scandium oxide (Sc₂O₃) (space group R3̄c)
functional: PBEsol
lowest optical phonon at the zone centre (negative if imaginary): 204.4 cm⁻¹

YHgSn₂ (space group P4/mmm)
functional: r2SCAN
computed band gap: 0.00 eV

Ti₆Hg₂B (space group P3̄m1)
functional: r2SCAN
bulk modulus: 118 GPa

FrCsTe (space group P6̄2m)
functional: r2SCAN+rVV10
density: 5.05 g/cm³
energy above competing phases: 29 meV/atom

BiTaTe₄ (space group Pmn2₁), (100) surface, 3.9 Å slab
functional: PET-MAD-S 1.6 (machine-learned potential)
surface energy: 0.19 J/m2

ScGaN2 (space group P3m1), -3% biaxial strain in the (0001) plane
functional: PBEsol
bulk modulus: 181 GPa

cubic cesium tin bromide (space group Pm3̄m)
functional: r2SCAN, of the electrons alone
birefringence: 0.000
refractive index: 2.612

TiWCo₂Si₂ (space group I4̄2d)
functional: r2SCAN
net moment: 0.00 μB/atom

CoFeVO₄ (space group Pm)
functional: r2SCAN+U
net moment: 0.00 μB/atom

NaZnSn (space group P4/nmm)
functional: PBE
net moment: 0.00 μB/atom

Ti4Nb2O13 (space group C2/c)
functional: r2SCAN with independent particles and HSE06's gap, at 589 nm
birefringence at 589 nm, if that lies below the direct gap: 0.109
refractive index at 589 nm, if that lies below the direct gap: 2.48

inverse Heusler Fe₂RhGe
functional: PBE
spin polarisation of the current, negative for the minority spin: 90 %
excess of the majority spin's squared plasma frequency over the minority's: 17.1 eV²